Calculated properties

## AlClF4 (P21/c)
DFT (r2SCAN) results
bulk modulus B: 37 GPa

## barium niobium molybdenum oxide (Ba<sub>2</sub>NbMoO<sub>6</sub>) (Fm-3m, No. 225)
r2SCAN+U results
E above hull: 0.0 meV atom⁻¹
crystallographic density D<sub>x</sub>: 6.67 g/cm³

## cooperite (PtS)
DFT (r2SCAN) results
m*<sub>DOS</sub> (electrons): 1.1 m_0
N<sub>c</sub> at 300 K: 2.9e+19 per cm³
E<sub>CB2</sub> − E<sub>CB1</sub>: 0.91 eV
hole effective mass: 0.83 m_0
hole DOS mass m<sub>dh</sub>: 3.2 m_0
N<sub>V</sub> (300 K): 1.4e+20 per cm³

## potassium copper vanadium chloride (KCuVCl<sub>5</sub>) (C2/c, No. 15)
r2SCAN+U results
E above hull: 16 meV atom⁻¹
crystallographic density D<sub>x</sub>: 2.83 g/cm³

## cesium tin selenide (CsSnSe<sub>3</sub>) (P-1, No. 2)
r2SCAN and r2SCAN+rVV10 results
low-frequency dielectric constant: 10

## Ba-Ca-Au compound BaCaAu<sub>3</sub> (Cmcm, No. 63), (001) surface, BaCaAu<sub>3</sub> termination above BaCaAu<sub>3</sub>
DFT (r2SCAN) results
directionally averaged tensile surface stress: 0.6 N/m

## potassium mercury zinc fluoride (K<sub>3</sub>HgZn<sub>2</sub>F<sub>9</sub>) (P-3m1, No. 164)
hybrid DFT (HSE06) results
calculated smallest direct gap: 4.59 eV
calculated band-gap energy (incl. SOC): 4.16 eV
calculated direct band gap with SOC: 4.52 eV

## Sr<sub>2</sub>H<sub>2</sub>O<sub>2</sub>ClBr (P3m1, No. 156)
DFT (LDA) results
ΔE<sub>f</sub>: -2.5 eV atom⁻¹